{"formula": "FeW4(N2)2(N3)22Br", "sg": "P1", "xc": "r2SCAN+rVV10", "unit-cell volume (Z = 1) [Å³]": 1101}
{"formula": "GeSb2Se4", "sg": "I-4m2, no. 119", "xc": "LDA", "unit-cell volume [Å³]": 350.5, "number of atoms in the cell": 14}
{"formula": "Al4Ca", "sg": "I4/mmm, no. 139", "xc": "r²SCAN", "unit-cell volume [Å³]": 210.1, "number of atoms in the cell": 10}
{"formula": "LuPb4Sb3O13", "sg": "R3m, no. 160", "xc": "r²SCAN", "unit-cell volume (hexagonal axes, Z = 3) [Å³]": 911.6}
{"formula": "TaSnBaTlO6", "sg": "F-43m, no. 216", "xc": "HSE06", "unit-cell volume [Å³]": 544.4, "number of formula units Z": 4}
{"formula": "Rh2NpSi2", "sg": "I4/mmm, no. 139", "xc": "r²SCAN", "unit-cell volume (Z = 2) [Å³]": 167.3}
{"formula": "W2Si", "sg": "P-31m, no. 162", "xc": "PET-OMAD-S (machine-learned potential)", "unit-cell volume (9 atoms) [Å³]": 156.4, "volume per atom [Å³]": 17.37}
{"formula": "InZn2Co", "sg": "P21, no. 4", "xc": "r²SCAN", "unit-cell volume [Å³]": 1302, "number of formula units Z": 20, "volume per atom [Å³]": 16.27}
{"formula": "CaSO4", "sg": "F-43m, no. 216", "xc": "GGA-PBE", "unit-cell volume (24 atoms) [Å³]": 621.3, "volume per atom [Å³]": 25.89}
{"formula": "RuPN", "sg": "Pmn21, no. 31", "xc": "GGA-PBEsol", "unit-cell volume (Z = 2) [Å³]": 67.76}
{"formula": "CuPd3Co4", "sg": "Immm, no. 71", "xc": "GGA-PBEsol", "unit-cell volume (16 atoms) [Å³]": 196.2}
{"formula": "HfInCuS3", "sg": "P21/m, no. 11", "xc": "r²SCAN", "unit-cell volume [Å³]": 262.1, "number of atoms in the cell": 12}